crystal & space group & system & theory & remark & result \\
\hline
V4Mo3Ir & P4/mmm & - & r2SCAN & - & resistivity–mean free path product along the worst axis 10.8 ×10⁻¹⁶ Ω m² \\
HgSe$_2$Zn & No. 122 & electrons in the conduction band & r²SCAN + SOC & The undoped crystal's own electrons and holes change the coefficient by 10 μV/K or more up to 10¹⁸ per cm³ at 900 K, and the second set's often at heavier doping and lower temperature too. Those values hang on the gap, and on giving electrons and holes the same relaxation time. r2SCAN usually makes a gap too narrow. HSE06 gives these bands a gap of 0.92 eV & max. power factor/τ (T = 300 K) 0.82 ×10¹⁰ W/(m K² s); max. power factor/τ (T = 600 K) 2.3 ×10¹⁰ W/(m K² s); max. power factor/τ (T = 900 K) 4.4 ×10¹⁰ W/(m K² s) \\
BaNpO2(PO4)·H2O & P21/c & - & r²SCAN shifted to the HSE06 gap & - & long-wavelength refractive index 1.72; ε$_∞$ 2.96; real part of the complex refractive index at 589 nm 1.74; birefringence Δn at long wavelengths 0.165; optical birefringence at 589 nm 0.170; Abbe's number 59 \\
CN$_4$O$_2$Rb & No. 15 & - & r2SCAN & - & Pugh's ratio B/G 2.69; longitudinal sound velocity 3.43 km s⁻¹; shear wave velocity 1.71 km s⁻¹; Debye sound velocity v$_D$ 1.92 km s⁻¹; characteristic Debye temperature Θ 235 K; κ$_{min}$ 0.65 W/m-K \\
C$_2$H$_3$KN$_8$O$_2$ & No. 2 & - & r²SCAN+rVV10 and r²SCAN & - & strongest IR peak position 2910 cm-1; highest infrared intensity among the vibrational modes 3326 km/mol; IR intensity summed over all modes 10856 km/mol; highest polar LO phonon frequency 3601 cm-1 \\
As$_5$BGa$_2$In$_2$ & No. 119 & - & PBEsol & doubtful: it relaxed to a cell whose proportions differ from the given one's by over 8% & average volume per atom 22.8 Å3/atom \\
beta-calcium formate & - & - & r²SCAN+rVV10 & - & shear modulus G 12.9 GPa; E-modulus 34.6 GPa; Poisson's ratio (μ) 0.34; mass density 2.10 g/cm3; bulk modulus under hydrostatic loading 32.5 GPa; elastic anisotropy index Aᵁ 6.6 \\
Mo$_2$SSe$_2$Te & No. 156 & - & rVV10 & - & density of states within about 0.2 eV of the Fermi energy 0.490 states/eV per atom \\
Ac$_3$IS$_8$Si$_2$ & No. 15 & Mg on the Ac site ($\mathrm{Mg_{Ac}}$), 8f site at (0.2, 0.38, 0.68), most favorable growth conditions for the defect & r²SCAN+rVV10 with HSE06 band edges & - & formation energy for E$_F$ in the middle of the band gap 1.04 eV \\
PbRb$_2$Te$_6$Th$_2$ & No. 12 & - & r²SCAN+rVV10 & - & average volume per atom 42.4 Å3/atom \\
h-BN & P63/mmc & Sr on B's site & r²SCAN+rVV10 with HSE06 band edges & - & donor level (0/1+) above E$_v$ 1.56 eV; donor level (0/1+) below E$_c$ 3.96 eV; acceptor level (1−/0) above E$_v$ 2.58 eV; acceptor level (1−/0) below E$_c$ 2.94 eV \\
Al$_2$P$_4$S$_{13}$ & No. 2 & - & r²SCAN+rVV10 & - & effective hole mass 8° away from the [101] direction 1.3 mₑ; hole effective mass m$_h$* at 7° from the b* axis 3.9 mₑ; effective hole mass 12° away from the [10−1] direction 17 mₑ \\
film of Nb$_3$B$_4$(001) on SrCaGe(100) & - & - & r²SCAN+rVV10 & this method failed a lab check: work of separation & ideal work of separation (W$_{sep}$) 1.56 J m⁻² \\
terbium trialuminide & No. 166 & - & r2SCAN & - & absorption cross section per particle volume (C$_{abs}$/V) for a small sphere immersed in water, 400 to 700 nm 10 μm²/μm³; absorption cross section per particle volume (C$_{abs}$/V) for a small sphere immersed in water, 700 to 1350 nm 4.2 μm²/μm³ \\
K2CoBr2Cl4 & C2/m & - & r²SCAN+U+rVV10 & - & average QTAIM charge of K 0.88 e; average QTAIM charge of Co 1.22 e; average QTAIM charge of Br -0.40 e; average QTAIM charge of Cl -0.54 e \\
AlCZr$_2$ & No. 166 & - & r2SCAN & - & electrical resistivity at 300 K 24.0 μΩ-cm \\
HgPb$_3$S$_4$ & No. 123 & - & vdW-DF & - & bulk modulus K 47 GPa \\
Cl$_6$GeMn$_2$ & No. 12 & - & HSE06 & - & magnitude of the largest Mn magnetic moment within atomic spheres 4.48 μ_B \\
AlIn$_2$La$_8$ & No. 12 & - & r2SCAN & - & La 5d PDOS at E$_F$ (states/eV/La atom) 1.00; La 4f PDOS at E$_F$ (states/eV/La atom) 0.098; In 5s PDOS at E$_F$ (states/eV/In atom) 0.023; In 5p PDOS at E$_F$ (states/eV/In atom) 0.24; Al 3p PDOS at E$_F$ (states/eV/Al atom) 0.29 \\
F$_8$Zn$_2$Zr(001) surface & No. 12 & 8.5 Å thick & HSE06 & - & calculated E$_g$^dir 7.241 eV \\
MnW$_3$ & No. 223 & - & r2SCAN & - & unscreened Drude ħω_p 2.41 eV; negative of the ratio of the real to the imaginary part of the permittivity at 633 nm 0.15; opaque-surface solar absorptance α$_{sol}$ 35 %; visible transmittance T$_{vis}$ at a film thickness of 10 nm 14 %; mean imaginary part of the interband dielectric function from 800 to 2500 nm 68 \\
In$_2$O$_5$Sr$_2$ & No. 12 & Li on the Sr site ($\mathrm{Li_{Sr}}$) & r²SCAN with HSE06 band edges & further charges may be stable & zero-phonon energy for electron capture at a centre of charge 0 2.00 eV; Franck–Condon relaxation energy on electron trapping by the 0 charge state 0.90 eV; mean energy of the phonons coupled to electron capture by a center of charge 0 46 meV; lower-bound Huang-Rhys factor for capture of an electron by the defect with charge 0 19.6; classical barrier for nonradiative electron capture in the 0 charge state 0.33 eV; free-to-bound emission peak (radiative electron capture, initial q = 0) 1.09 eV \\
C$_5$Si$_4$Ti & No. 160 & -1% strain applied along the [1-100] axis & PBEsol & - & hole conductivity effective mass (directional harmonic mean) 0.866 mₑ; ΔE vs. the undeformed cell 1.340 meV atom⁻¹; applied uniaxial stress (σ > 0 for tension) -3.889 GPa \\
NaH$_2$PO$_4$·2H$_2$O & No. 19 & - & r2SCAN & - & root-mean-square displacement of sodium atoms along a at 298 K 0.145 Å; root-mean-square displacement of sodium atoms along b at 298 K 0.139 Å; rms vibrational amplitude of sodium in the c direction at 298 K 0.135 Å; root-mean-square displacement of hydrogen atoms along a at 298 K 0.198 Å; root-mean-square displacement of hydrogen atoms along b at 298 K 0.189 Å; rms vibrational amplitude of hydrogen in the c direction at 298 K 0.186 Å \\